Simulation summary

Q: What does MACE-MPA-0+D3(BJ) (machine-learned potential) give for MgTe (F-43m)?
A: The cell volume is 262.3 Å³ and the number of atoms in the cell is 8.

Q: What does r2SCAN give for orthorhombic MgZn6Ga2 (No. 71)?
A: The cell volume (Z = 2) is 291.8 Å³ and the volume per atom is 16.21 Å³.

Q: What does r²SCAN+rVV10 give for monoclinic ScTa2S6 (No. 12)?
A: The cell volume (18 atoms) is 372.1 Å³.

Task: estimate the HSE06 result for PtZn2Al (P63/mmc).
Answer: cell volume (8 atoms) 125.2 Å³

Task: estimate the r2SCAN result for orthorhombic TlZnP3O9 (No. 57).
Answer: cell volume (56 atoms) 797.4 Å³

Q: What does GAM give for orthorhombic BaO2 (No. 63) (remark: doubtful: it relaxed to a cell whose proportions differ from the given one's by over 8%)?
A: The cell volume (Z = 4) is 259.5 Å³ and the volume per atom is 21.62 Å³.

Q: What does r²SCAN+D3(BJ) give for triclinic NbWS3Se (No. 1)?
A: The cell volume (6 atoms) is 115.1 Å³.

Q: What does SG4 give for orthorhombic Hf2ZrPt3Ni3Zn3 (No. 44)?
A: The cell volume (Z = 2) is 357.5 Å³ and the volume per atom is 14.89 Å³.

Q: What does PET-OMat-S (machine-learned potential) give for monoclinic Ge5SnS5Se (No. 6)?
A: The cell volume (12 atoms) is 269.3 Å³.

Q: What does PBEsol give for cubic Li4YLu3Pt4Ge4 (No. 215)?
A: The cell volume is 261.0 Å³, the number of atoms in the cell is 16 and the volume per atom is 16.31 Å³.

Task: estimate the MS-PBEl result for TiRuAl (P-62m).
Answer: cell volume 136.1 Å³ and number of formula units Z 3

Task: estimate the LDA result for K3NaTe2 (P-4m2).
Answer: cell volume 232.2 Å³ and number of formula units Z 1

Task: estimate the r²SCANh result for triclinic Bi23GaGe2O40 (No. 1).
Answer: cell volume (66 atoms) 1057 Å³

Task: estimate the r²SCAN+D4 result for monoclinic GeHCl3 (No. 14).
Answer: cell volume (Z = 4) 514.0 Å³ and volume per atom 25.70 Å³

Q: What does HSE06 give for Be2CuGaTe4 (I-42m)?
A: The cell volume is 397.5 Å³ and the number of formula units Z is 2.

Task: estimate the EAM (force field) result for rhombohedral Fe3Ni2 (No. 166).
Answer: cell volume (hexagonal axes) 167.4 Å³ and number of atoms in the cell 15

Q: What does r2SCAN give for orthorhombic FeCo6Al5 (No. 65)?
A: The cell volume (24 atoms) is 273.8 Å³.

Q: What does PBEsol give for rhombohedral Ag2BrI (No. 160)?
A: The cell volume (hexagonal axes) is 374.5 Å³ and the number of formula units Z is 3.

Q: What does r2SCAN give for trigonal Fe4Ge3 (No. 164)?
A: The cell volume (Z = 6) is 588.0 Å³.

Task: estimate the PET-OMat-S (machine-learned potential) result for MgIn3 (Pm-3m).
Answer: cell volume (4 atoms) 101.1 Å³

Task: estimate the EAM (force field) result for monoclinic AlAgCu2 (No. 10).
Answer: cell volume (4 atoms) 58.74 Å³

Q: What does r2SCAN give for trigonal TaVOs (No. 156)?
A: The cell volume is 90.18 Å³, the number of atoms in the cell is 6 and the volume per atom is 15.03 Å³.

Q: What does rMS-RPBEl give for trigonal Pt2Ag (No. 164)?
A: The cell volume (Z = 1) is 46.47 Å³.

Q: What does HSEsol give for cubic Na2CaGe (No. 225)?
A: The cell volume is 376.3 Å³ and the number of formula units Z is 4.